First-principles data

ZrCu2Zn [Fm-3m, No. 225], (211) facet by DFT-PBE → surface formation energy 1.66 J m⁻²
Na2CdSe2 [Cmc21, No. 36] by r2SCAN+rVV10 → magnetic moment 0.00 μ_B/atom
InAl2N3 [I-4m2, No. 119], ε_biax = -3% in the (001) plane by DFT-PBEsol → electron effective mass 0.22 m0
β-Mg3As2 [P-3m1, No. 164] by DFT-r2SCAN → D_calc 3.49 g/cm3, energy above the convex hull of competing phases 31 meV/atom, E_coh per atom 2.94 eV atom⁻¹; vs experiment: Mg3As2 (phase not stated): density 3.148 g/cm³ (298 K, cubic)
LaHfSbO6 [P312, No. 149] by DFT-HSE06 → enthalpy of formation -2.80 eV atom⁻¹
ZrIrSi3 [I4mm], on the lattice of LaIrSi3 by DFT-PBE → theoretical band-gap energy 0.00 eV
Tl2Te3 [I41md, No. 109] by DFT-r2SCAN → magnetic moment 0.00 μ_B/atom
PbNbS2 [P-6m2, No. 187] by r2SCAN with the coupling to phonons → linear specific heat coefficient at the r2SCAN level 3.70 mJ/(mol K²)
NpAs2 [P4/nmm, No. 129] by DFT-r2SCAN → enthalpy of formation -0.93 eV atom⁻¹
NaTlS [P4/nmm, No. 129] by r2SCAN+rVV10 → magnetic moment 0.00 μ_B/atom
GaBAs2 [P-4m2, No. 115], ε_biax = +2% in the (001) plane by DFT-PBEsol → minimum optical phonon frequency ω_min at the Γ point (imaginary modes negative) 107.4 cm^-1, κl,avg (300 K) 44.15 W m-1 K-1, in-plane (⊥ c) lattice thermal conductivity at 300 K 48.79 W m-1 K-1, lattice thermal conductivity parallel to c (300 K) 34.87 W m-1 K-1, directionally averaged lattice thermal conductivity at 300 K without isotope scattering 46.55 W m-1 K-1
Ti2O3(CNO)2 [P-1, No. 2] by r2SCAN+rVV10 → D_calc 2.63 g/cm3, energy above the convex hull of competing phases 751 meV/atom, E_coh per atom 5.75 eV atom⁻¹
CaLu2O2F4 [P-3m1] by an estimate of Eu²⁺'s light (r2SCAN+U ΔSCF and a learned potential's force constants) → estimated energy difference between the Eu(II) absorption and emission maxima 0.18 eV, est. emission FWHM (Eu²⁺, 300 K) 172 meV
Cs2HgMnCl6 [Fm-3m, No. 225] by r2SCAN+U+rVV10 → conduction-band density of states effective mass 0.31 m0, minimum energy separation to the next conduction band for states near the CBM 1.40 eV, smallest principal value of the conduction-band effective mass tensor 0.32 m0, maximum directional electron effective mass 0.32 m0, energy separation to the next conduction band at the CBM 1.58 eV, hole DOS mass 1.37 m0
Cr2ThO4 [I41/a] by DFT-HSE06 → enthalpy of formation -2.81 eV atom⁻¹
KAuTe [P63/mmc, No. 194] by DFT-PBE → magnetic moment 0.00 μ_B/atom
ordered Mg0.75Zn0.25O [Cmmm, No. 65], ε_biax = +1.2% in the (001) plane by DFT-PBE → static dielectric constant κ 15.9
HgSnF8 [Cmmm, No. 65] by optB86b-vdW → energy above the convex hull of competing phases 30 meV/atom
ordered Mg0.75Zn0.25Se [P-43m, No. 215] by PET-OMAD-S (machine-learned potential) → transverse acoustic velocity vT in polycrystalline form 2.035 km s⁻¹, Debye temperature ΘD from the average sound velocity 232.6 K
ordered In0.5Ga0.5S0.5Se0.5, 2D form, bilayer, 180° twist, Se on top of Ga by r2SCAN+D3(BJ) → theoretical minimum vertical band gap 1.482 eV
L21 ScAu2In by MS2 → D(E) averaged from about 0.2 eV below to about 0.2 eV above EF 0.424 states/eV per atom, Fermi velocity averaged over the Fermi surface 7.569 10⁵ m/s
rock-salt SrO, ε_biax = +1% in the (111) plane by DFT-PBEsol → reciprocal of the direction-averaged inverse hole effective mass 0.805 m0, E_strain 1.776 meV/atom, average in-plane normal stress (+ tensile, − compressive) 1.801 GPa
Zr2Ir6B [Fm-3m, No. 225] by DFT-PBEsol → D_calc 17.26 g/cm3, electronic density of states at the Fermi level N(EF) 0.37 per eV per atom
LiAsH2 [C2, No. 5] by r2SCAN+rVV10 → enthalpy of formation -0.15 eV atom⁻¹
TiTa5AuGe [Pmm2, No. 25] by DFT-r2SCAN → volume 17.2 Å3/atom
BaCdH4 [Cc, No. 9] by DFT-r2SCAN → energy above the convex hull of competing phases 25 meV/atom
LaNiC2 [Amm2] by DFT-PBE → D_calc 6.57 g/cm3, energy above the convex hull of competing phases -32 meV/atom, E_coh per atom 6.43 eV atom⁻¹, electronic density of states at the Fermi level N(EF) 0.55 per eV per atom
GeSSe [P3m1], sheet, 1 layer by DFT (LDA) → cleavage energy Ecl 0.23 J m⁻²
CdSb [Fm-3m] by r2SCAN+rVV10 → enthalpy of formation 0.07 eV atom⁻¹; vs experiment: CdSb (Pbca): formation enthalpy -15.1 kJ/mol (298 K)
LiTaWO6 [R3, No. 146] by r2SCAN+rVV10 → enthalpy of formation -2.69 eV atom⁻¹
BaRu2O6 [P-31m, No. 162], double counting: following, kelvin: 600 by PBEsol+DMFT at 600 K → percentage of magnetic-ion-derived states at the poorer edge of the DMFT gap Eg, reported as 0 if Eg is zero or set by a wide band 0.0 %
TiTaAg2 [P-6m2, No. 187], at the lattice parameters of TiTaCu2 by DFT-PBEsol → D(E) averaged from about 0.2 eV below to about 0.2 eV above EF 0.912 states/eV per atom, Drude ħω_p (rms average over x, y and z) 4.737 eV, bare in-plane plasma frequency ωp,ab 4.914 eV, Drude plasma energy ħω_p along the c axis 4.362 eV, ⟨ρλ⟩ (orientational average) 9.867 10⁻¹⁶ Ω m², in-plane ρ0 × λ (⊥ c) 8.941 10⁻¹⁶ Ω m²